Q: What does r2SCAN give for LaMg2InSn [I4mm]?
A: The field gradient Vzz (La) is 4.71 ×10²¹ V/m², the field gradient's asymmetry (La) is 0.00, the quadrupole coupling size (La) is 23.5 MHz, the highest NQR line (La) is 5.03 MHz, the field gradient Vzz (Mg) is -0.49 ×10²¹ V/m² and the field gradient's asymmetry (Mg) is 0.83.

Q: What does r2SCAN give for Ba2Pt4ZnSb3 [P-4m2]?
A: The field gradient Vzz (Ba) is 1.75 ×10²¹ V/m², the field gradient's asymmetry (Ba) is 0.24, the quadrupole coupling size (Ba) is 9.99 MHz, the highest NQR line (Ba) is 5.05 MHz, the field gradient Vzz (Zn) is 3.93 ×10²¹ V/m² and the field gradient's asymmetry (Zn) is 0.00.

Task: estimate the r2SCAN result for Pd2AgAs [P4/mmm].
Answer: field gradient Vzz (Ag) 1.19 ×10²¹ V/m², field gradient's asymmetry (Ag) 0.00, field gradient Vzz (As) -2.62 ×10²¹ V/m², field gradient's asymmetry (As) 0.00, quadrupole coupling size (As) 19.7 MHz and highest NQR line (As) 9.85 MHz

Q: What does r2SCAN give for LaPd2GaGe [P4/nmm]?
A: The field gradient Vzz (La) is 3.93 ×10²¹ V/m², the field gradient's asymmetry (La) is 0.00, the quadrupole coupling size (La) is 19.6 MHz, the highest NQR line (La) is 4.20 MHz, the field gradient Vzz (Ga) is -2.30 ×10²¹ V/m² and the field gradient's asymmetry (Ga) is 0.00.

Task: estimate the r2SCAN+U result for BaYFe4O7 [P21].
Answer: field gradient Vzz (Ba) -8.20 ×10²¹ V/m², field gradient's asymmetry (Ba) 0.35, quadrupole coupling size (Ba) 46.8 MHz, highest NQR line (Ba) 23.9 MHz, field gradient Vzz (Y) 2.61 ×10²¹ V/m² and field gradient's asymmetry (Y) 0.51

Task: estimate the r2SCAN result for V2Pd2Pt [Cmmm].
Answer: field gradient Vzz (V) 1.15 ×10²¹ V/m², field gradient's asymmetry (V) 0.03, quadrupole coupling size (V) 1.45 MHz, highest NQR line (V) 0.310 MHz, field gradient Vzz (Pd) 5.54 ×10²¹ V/m² and field gradient's asymmetry (Pd) 0.35

Task: estimate the r2SCAN+U+rVV10 result for C4H8N2NiO6 [P2_1/c].
Answer: field gradient Vzz (N) -4.65 ×10²¹ V/m², field gradient's asymmetry (N) 0.47, quadrupole coupling size (N) 2.30 MHz, highest NQR line (N) 1.99 MHz, field gradient Vzz (Ni) -1.92 ×10²¹ V/m² and field gradient's asymmetry (Ni) 0.53

Task: estimate the r2SCAN result for LaMg3Pd [P21/m].
Answer: field gradient Vzz (La) 4.51 ×10²¹ V/m², field gradient's asymmetry (La) 0.93, quadrupole coupling size (La) 22.5 MHz, highest NQR line (La) 4.36 MHz, field gradient Vzz (Pd) 10.6 ×10²¹ V/m² and field gradient's asymmetry (Pd) 0.53

Task: estimate the r2SCAN result for CePdGa5 [P4/mmm].
Answer: field gradient Vzz (Pd) -2.81 ×10²¹ V/m², field gradient's asymmetry (Pd) 0.00, quadrupole coupling size (Pd) 44.8 MHz and highest NQR line (Pd) 13.4 MHz

Q: What does r2SCAN+rVV10 give for Cu2CdGeTe3Se [Cm]?
A: The field gradient Vzz (Cu) is -0.91 ×10²¹ V/m², the field gradient's asymmetry (Cu) is 0.36, the quadrupole coupling size (Cu) is 4.82 MHz, the highest NQR line (Cu) is 2.46 MHz, the field gradient Vzz (Cd) is 2.48 ×10²¹ V/m² and the field gradient's asymmetry (Cd) is 0.15.

Q: What does r2SCAN give for Ca2YbSbO6 [Pc]?
A: The field gradient Vzz (Sb) is -3.24 ×10²¹ V/m², the field gradient's asymmetry (Sb) is 0.73, the quadrupole coupling size (Sb) is 42.6 MHz and the highest NQR line (Sb) is 11.8 MHz.

Task: estimate the r2SCAN result for YSc2Rh [Pnma].
Answer: field gradient Vzz (Y) -4.82 ×10²¹ V/m², field gradient's asymmetry (Y) 0.89, field gradient Vzz (Sc) 2.30 ×10²¹ V/m², field gradient's asymmetry (Sc) 0.72, quadrupole coupling size (Sc) 12.2 MHz and highest NQR line (Sc) 2.48 MHz

Task: estimate the r2SCAN result for LaZnAl3 [I4mm].
Answer: field gradient Vzz (La) 5.16 ×10²¹ V/m², field gradient's asymmetry (La) 0.00, quadrupole coupling size (La) 25.7 MHz, highest NQR line (La) 5.51 MHz, field gradient Vzz (Zn) 0.17 ×10²¹ V/m² and field gradient's asymmetry (Zn) 0.00

Q: What does r2SCAN give for Au5Ga2Bi2 [P-1]?
A: The field gradient Vzz (Ga) is 8.35 ×10²¹ V/m², the field gradient's asymmetry (Ga) is 0.40, the quadrupole coupling size (Ga) is 34.5 MHz, the highest NQR line (Ga) is 17.7 MHz, the field gradient Vzz (Bi) is 22.2 ×10²¹ V/m² and the field gradient's asymmetry (Bi) is 0.34.

Task: estimate the r2SCAN+rVV10 result for RbAg2HfBr8 [P-1].
Answer: field gradient Vzz (Rb) -2.87 ×10²¹ V/m², field gradient's asymmetry (Rb) 0.43, quadrupole coupling size (Rb) 9.25 MHz, highest NQR line (Rb) 4.77 MHz, field gradient Vzz (Ag) -5.41 ×10²¹ V/m² and field gradient's asymmetry (Ag) 0.60

Q: What does r2SCAN give for Cs4K3NaF8 [R-3m]?
A: The field gradient Vzz (K) is 2.29 ×10²¹ V/m², the field gradient's asymmetry (K) is 0.33, the quadrupole coupling size (K) is 3.34 MHz, the highest NQR line (K) is 1.70 MHz, the field gradient Vzz (Na) is 0.48 ×10²¹ V/m² and the field gradient's asymmetry (Na) is 0.00.

Q: What does r2SCAN+rVV10 give for PdRh2Te6 [P-31m]?
A: The field gradient Vzz (Pd) is 1.76 ×10²¹ V/m², the field gradient's asymmetry (Pd) is 0.00, the quadrupole coupling size (Pd) is 28.1 MHz, the highest NQR line (Pd) is 8.44 MHz, the field gradient Vzz (Rh) is 2.44 ×10²¹ V/m² and the field gradient's asymmetry (Rh) is 0.00.

Task: estimate the r2SCAN+rVV10 result for Ac6AsP5 [C2/m].
Answer: field gradient Vzz (As) 0.076 ×10²¹ V/m², field gradient's asymmetry (As) 0.18, quadrupole coupling size (As) 0.571 MHz and highest NQR line (As) 0.287 MHz

Task: estimate the r2SCAN+rVV10 result for CaZrBi [I4/mmm].
Answer: field gradient Vzz (Ca) -1.29 ×10²¹ V/m², field gradient's asymmetry (Ca) 0.00, quadrupole coupling size (Ca) 1.28 MHz, highest NQR line (Ca) 0.274 MHz, field gradient Vzz (Zr) -4.91 ×10²¹ V/m² and field gradient's asymmetry (Zr) 0.82

Task: estimate the r2SCAN result for SrAl8 [I4/mmm].
Answer: field gradient Vzz (Sr) -2.14 ×10²¹ V/m², field gradient's asymmetry (Sr) 0.00, quadrupole coupling size (Sr) 15.8 MHz and highest NQR line (Sr) 2.63 MHz

Task: estimate the r2SCAN result for Sc3Pd3In2Sn [Amm2].
Answer: field gradient Vzz (In) 8.59 ×10²¹ V/m², field gradient's asymmetry (In) 0.76, quadrupole coupling size (In) 160 MHz, highest NQR line (In) 25.4 MHz, field gradient Vzz (Sn) 12.9 ×10²¹ V/m² and field gradient's asymmetry (Sn) 0.40

Task: estimate the r2SCAN result for Ba4PdAg3 [Pmm2].
Answer: field gradient Vzz (Pd) -5.01 ×10²¹ V/m², field gradient's asymmetry (Pd) 0.85, quadrupole coupling size (Pd) 79.9 MHz and highest NQR line (Pd) 21.7 MHz

Q: What does r2SCAN give for ScIrAl [P-62m]?
A: The field gradient Vzz (Sc) is -1.08 ×10²¹ V/m², the field gradient's asymmetry (Sc) is 0.30, the quadrupole coupling size (Sc) is 5.75 MHz, the highest NQR line (Sc) is 1.22 MHz, the field gradient Vzz (Al) is -0.91 ×10²¹ V/m² and the field gradient's asymmetry (Al) is 0.80.

Q: What does r2SCAN+rVV10 give for NbMoS4 [Pm]?
A: The field gradient Vzz (Nb) is -6.64 ×10²¹ V/m², the field gradient's asymmetry (Nb) is 0.13, the quadrupole coupling size (Nb) is 51.4 MHz, the highest NQR line (Nb) is 8.56 MHz, the field gradient Vzz (Mo) is -6.80 ×10²¹ V/m² and the field gradient's asymmetry (Mo) is 0.10.

Q: What does r2SCAN+rVV10 give for Ba3SrBi2S [Immm]?
A: The field gradient Vzz (Sr) is -11.8 ×10²¹ V/m², the field gradient's asymmetry (Sr) is 0.14, the quadrupole coupling size (Sr) is 87.3 MHz, the highest NQR line (Sr) is 14.5 MHz, the field gradient Vzz (Bi) is -26.4 ×10²¹ V/m² and the field gradient's asymmetry (Bi) is 0.77.

Task: estimate the r2SCAN result for NaYF4 [P4/mmm].
Answer: field gradient Vzz (F) 2.45 ×10²¹ V/m² and field gradient's asymmetry (F) 0.80

Q: What does r2SCAN give for Ca2SeS [R-3m]?
A: The field gradient Vzz (S) is -0.65 ×10²¹ V/m², the field gradient's asymmetry (S) is 0.00, the quadrupole coupling size (S) is 1.10 MHz and the highest NQR line (S) is 0.548 MHz.

Q: What does r2SCAN give for ScVMn4 [R3m]?
A: The field gradient Vzz (Sc) is -1.65 ×10²¹ V/m², the field gradient's asymmetry (Sc) is 0.00, the quadrupole coupling size (Sc) is 8.77 MHz, the highest NQR line (Sc) is 1.88 MHz, the field gradient Vzz (V) is -0.46 ×10²¹ V/m² and the field gradient's asymmetry (V) is 0.00.

Q: What does r2SCAN give for BiSc6Se3S2 [C2/m]?
A: The field gradient Vzz (Bi) is -5.82 ×10²¹ V/m², the field gradient's asymmetry (Bi) is 0.21, the quadrupole coupling size (Bi) is 59.3 MHz, the highest NQR line (Bi) is 9.85 MHz, the field gradient Vzz (S) is -0.85 ×10²¹ V/m² and the field gradient's asymmetry (S) is 0.74.

Task: estimate the r2SCAN result for KPaGeO5 [C2/c].
Answer: field gradient Vzz (Ge) -1.59 ×10²¹ V/m², field gradient's asymmetry (Ge) 0.32, quadrupole coupling size (Ge) 7.53 MHz and highest NQR line (Ge) 1.25 MHz

Q: What does r2SCAN+rVV10 give for C7H5N3O [P2_1/c]?
A: The field gradient Vzz (O) is 19.7 ×10²¹ V/m², the field gradient's asymmetry (O) is 0.21, the quadrupole coupling size (O) is 12.2 MHz and the highest NQR line (O) is 3.63 MHz.

Task: estimate the r2SCAN+rVV10 result for NbSe2Br2 [C2/m].
Answer: field gradient Vzz (Nb) 7.32 ×10²¹ V/m², field gradient's asymmetry (Nb) 0.37, quadrupole coupling size (Nb) 56.6 MHz, highest NQR line (Nb) 9.33 MHz, field gradient Vzz (Br) -25.9 ×10²¹ V/m² and field gradient's asymmetry (Br) 0.86